Calculated properties

With hybrid DFT (HSE06), we obtain for C2H6Ag2N12 (C2/c) a calculated bandgap of 1.7 eV.